Calculated properties

Ta3Sn [Pm-3n] / PBEsol / cell volume V (Z = 2) 145.8 Å³
2H-AuAlO2 / r²SCAN / volume of the unit cell 89.04 Å³ / number of formula units Z 2
cubic InP [No. 216] / GFN1-xTB (tight binding) / conventional cell volume 213.3 Å³ / number of atoms in the cell 8
SrAlGaB2O7 [R3] / r²SCAN0 / unit-cell volume (hexagonal axes) 507.0 Å³ / number of formula units Z 3 / volume per atom 14.08 Å³